AmFrTe2 (space group R-3m) by r2SCAN+rVV10 → volume of the unit cell (hexagonal axes, Z = 3) 501.8 Å³
Mo5V2Ta (space group I4/mmm) by GGA-PBEsol → volume of the conventional unit cell 239.9 Å³, number of atoms in the cell 16
AgSbSe2 (space group P3m1) by PET-OMat-S+D3(BJ) (machine-learned potential) → cell volume V 118.1 Å³, number of atoms in the cell 4
GaInLi2O4 (space group Pc) by r2SCAN+rVV10 → unit-cell volume (16 atoms) 185.1 Å³
MoTiSi4 (space group P4/mmm) by r2SCAN+SOC → unit-cell volume 81.97 Å³, number of formula units Z 1
Hf2PS2 (space group C2/m) by rev-vdW-DF2 → conventional cell volume (10 atoms) 202.0 Å³, volume per atom 20.20 Å³
La2S2Se (space group Immm) by r²SCAN → volume of the unit cell (10 atoms) 334.2 Å³
SnAuMnNbSi (space group C2/m) by r²SCAN → cell volume (40 atoms) 722.0 Å³
WMnI5 (space group Cmme) by r2SCAN+U+rVV10 → unit cell volume (Z = 4) 1119 Å³
FeLuNO (space group P4/mmm) by r²SCAN → unit cell volume (4 atoms) 47.29 Å³
Zr3CuAu2Ga3Sn3 (space group P-1) by GGA-PBEsol → unit cell volume 220.5 Å³, number of atoms in the cell 12, volume per atom 18.38 Å³
BiHgNaCs (space group R3m) by r2SCAN+D4 → volume of the conventional unit cell (hexagonal axes, 12 atoms) 486.4 Å³
Mo3Ta2Ti (space group Cmm2) by WC → unit cell volume 195.5 Å³, number of formula units Z 2
Al4Zn3Mg3N8 (space group C2) by PET-OMAD-S+D3(BJ) (machine-learned potential) → volume of the unit cell 389.7 Å³, number of formula units Z 2
Hf7NbC2N2 (space group Pmm2) by r²SCAN → unit cell volume 185.8 Å³, number of atoms in the cell 12
ordered Sc0.75Al0.25N (space group Pm-3m) by GGA-PBEsol → unit cell volume 84.45 Å³, number of atoms in the cell 8